Calculated properties

We ran PET-OMat-S (machine-learned potential) on PrNi2Sb2 in I4/mmm (remark: not the ground state) and found that its cell volume V is 205.2 Å³, its number of atoms in the cell is 10 and its volume per atom is 20.52 Å³. We ran PET-OMat-S (machine-learned potential) on tetragonal UNiSb$_2$ in P4/nmm, #129 (remark: not the ground state) and found that its cell volume V (8 atoms) is 172.8 Å³. When rhombohedral RuPdSi$_4$ in R-3m, #166 is calculated with PET-OMat-S (machine-learned potential), the cell volume (hexagonal axes) is 281.9 Å³ and the number of atoms in the cell is 18. When C15 CaAl$_2$ in Fd-3m, #227 is calculated with r²SCAN, the unit cell volume is 508.2 Å³ and the number of atoms in the cell is 24. When rhombohedral Hg$_2$AsI in R3m, #160 is calculated with PET-MAD-S 1.6 (machine-learned potential), the volume of the unit cell (hexagonal axes, Z = 3) is 411.4 Å³ and the volume per atom is 34.28 Å³. When Cr3Pt in P63/mmc is calculated with r²SCAN, the unit cell volume is 100.3 Å³, the number of formula units Z is 2 and the volume per atom is 12.54 Å³. We ran GGA-PBEsol on rhombohedral Al$_7$NP$_3$As$_3$ in R3m, #160 and found that its unit cell volume (hexagonal axes, 42 atoms) is 836.8 Å³. We ran PBEsol+D3(BJ) on trigonal sulfur in P3$_2$21, #154 and found that its conventional cell volume is 186.0 Å³ and its number of atoms in the cell is 9. When tetragonal Sr$_2$NbO$_4$ in I4/mmm, #139 is calculated with MACE-MPA-0 (machine-learned potential), the unit cell volume (14 atoms) is 210.0 Å³. When orthorhombic Ag$_3$SCl$_2$ in Immm, #71 is calculated with SevenNet-l3i5 (machine-learned potential) (remark: doubtful: it relaxed to a cell whose proportions differ from the given one's by over 8%), the unit cell volume (12 atoms) is 249.5 Å³. We ran MACE-MPA-0 (machine-learned potential) on MgLu2SiO6 in I4/m and found that its unit cell volume is 201.6 Å³ and its number of atoms in the cell is 20. We ran PET-OMat-S (machine-learned potential) on monoclinic FePdNi$_4$ in C2/m, #12 and found that its unit cell volume is 140.8 Å³ and its number of formula units Z is 2. When tetragonal Mn$_2$AgZn in P4/mmm, #123 is calculated with GGA-PBE (remark: not the ground state), the conventional cell volume is 60.13 Å³, the number of atoms in the cell is 4 and the volume per atom is 15.03 Å³. We ran GGA-PBEsol on tetragonal Hf$_3$ZrO$_8$ in I-42m, #121 and found that its cell volume (24 atoms) is 262.7 Å³ and its volume per atom is 10.94 Å³. We ran SevenNet-l3i5 (machine-learned potential) on hexagonal Bi$_2$Si$_3$O$_9$ in P6$_3$/m, #176 and found that its cell volume V (Z = 2) is 404.0 Å³. When mullite-type BiMn$_2$O$_5$ is calculated with rev-vdW-DF2, the cell volume is 369.0 Å³ and the number of atoms in the cell is 32. When rhombohedral In$_4$GaAsSb$_4$ in R-3m, #166 is calculated with LDA, the unit cell volume (hexagonal axes) is 754.1 Å³ and the number of formula units Z is 3. When tetragonal Ta$_2$Mo in P4/mmm, #123 is calculated with HSE06, the unit cell volume is 102.5 Å³ and the number of atoms in the cell is 6. We ran r²SCAN on Hf3Co2PdSn3 in P-62m and found that its cell volume V (9 atoms) is 162.5 Å³. When trigonal SnSi$_2$Ge in P3m1, #156 is calculated with optB88-vdW, the volume of the unit cell is 100.6 Å³ and the number of formula units Z is 1. When beta-NiGa is calculated with GGA-PBEsol, the unit-cell volume is 23.98 Å³ and the number of formula units Z is 1. When tetragonal zinc indium selenide in P-42m, #111 is calculated with LDA, the volume of the conventional unit cell (7 atoms) is 177.8 Å³. When tetragonal In$_2$GaScN$_4$ in I-4, #82 is calculated with SevenNet-l3i5 (machine-learned potential), the volume of the unit cell is 232.3 Å³ and the number of formula units Z is 2. We ran r²SCAN on CaNiAgGe in P4/nmm and found that its cell volume (8 atoms) is 157.8 Å³. When η-W$_4$Co$_2$C is calculated with GGA-PBE, the volume of the unit cell (Z = 16) is 1445 Å³ and the volume per atom is 12.90 Å³. When orthorhombic MgTbNi in Cmcm, #63 is calculated with r²SCAN, the cell volume (Z = 4) is 250.8 Å³. When A15 V$_3$Sn is calculated with r2SCAN0, the unit cell volume is 133.9 Å³ and the number of atoms in the cell is 8. We ran PET-OMat-S (machine-learned potential) on hexagonal Li$_2$Ba$_2$SbBi in P-6m2, #187 and found that its volume of the conventional unit cell is 199.4 Å³ and its number of formula units Z is 1. When trigonal Ga$_2$PSb in P3m1, #156 is calculated with r2SCAN+D4, the cell volume V is 96.37 Å³ and the number of formula units Z is 1. We ran r²SCAN on monoclinic Hf(SO$_3$)$_2$ in P2$_1$/c, #14 and found that its volume of the conventional unit cell is 263.5 Å³, its number of formula units Z is 2 and its volume per atom is 14.64 Å³. When monoclinic Ag$_3$Au$_3$H$_4$F$_2$ in Cm, #8 is calculated with PET-MAD-S 1.6 (machine-learned potential), the unit cell volume (Z = 2) is 322.9 Å³ and the volume per atom is 13.45 Å³. When Ba2ZnWO6 in Fm-3m is calculated with r²SCAN, the volume of the conventional unit cell is 536.8 Å³ and the number of atoms in the cell is 40.